First-principles data

* orthorhombic Sr3GeO (space group Pnma), Sr 3d photoelectron line, reference: strontium, in space group 225: DFT (r2SCAN) core-level-to-VBM binding energy difference 133.42 eV, ΔBE -0.78 eV, initial-state BE shift -1.28 eV, final-state contribution to the core-level shift 0.50 eV
* monoclinic Cu2CdGeSe2S2 (space group C2), Ge 3d photoelectron line, reference: germanium, in space group 227: DFT (r2SCAN) core-level-to-VBM binding energy difference 30.44 eV, ΔBE 1.08 eV, initial-state BE shift 1.02 eV, final-state contribution to the core-level shift 0.06 eV